Simulation summary

Ba1 Ir2 O6 [R3]
functional: DFT (r2SCAN)
magnetization M: 0.00 Bohr magnetons per atom

Ca1 I6 Li2 Mn1 [R3]
functional: r2SCAN+U+rVV10
magnetization M: 0.00 Bohr magnetons per atom

Mg1 O15 V6 [Cm]
functional: r2SCAN+U
magnetization M: 0.09 Bohr magnetons per atom

La2 Mg1 O40 Ru9 Sr18 [C2/m]
functional: DFT (r2SCAN)
magnetization M: 0.26 Bohr magnetons per atom

CuTe (copper monotelluride) [R-3m]
functional: DFT (r2SCAN)
magnetization M: 0.00 Bohr magnetons per atom

Hg2 Mn2 Se1 Te3 [P3m1]
functional: DFT (r2SCAN)
remark: not the ground state
magnetization M: 1.25 Bohr magnetons per atom

Ca1 Te5 Ti2 [P2_1/m]
functional: DFT (r2SCAN)
remark: the magnetic order is undecided
magnetization M: 0.01 Bohr magnetons per atom

Au1 Mn5 Ti6 [Immm]
functional: DFT (r2SCAN)
magnetization M: 0.52 Bohr magnetons per atom

Mn2Fe(PO4)3 [C2/c]
functional: r2SCAN+U
magnetization M: 0.17 Bohr magnetons per atom

Cu1 In1 S5 Zn3 [P1]
functional: DFT (r2SCAN)
magnetization M: 0.00 Bohr magnetons per atom

As1 C4 Ti6 [P6_3/mmc]
functional: DFT (r2SCAN)
magnetization M: 0.00 Bohr magnetons per atom

Cr1 S3 V1 [P-1]
functional: DFT (r2SCAN)
magnetization M: 0.40 Bohr magnetons per atom

Am1 Ba2 Cu3 O6 [P4/mmm]
functional: DFT (r2SCAN)
magnetization M: 0.00 Bohr magnetons per atom

Cu2 Ni1 Zr1 [P2_1/c]
functional: DFT (r2SCAN)
magnetization M: 0.00 Bohr magnetons per atom

Cs2 Li2 Te4 V1 [C222]
functional: r2SCAN+rVV10
magnetization M: 0.11 Bohr magnetons per atom

U5Ge4 [P63/mcm]
functional: DFT (r2SCAN)
magnetization M: 1.66 Bohr magnetons per atom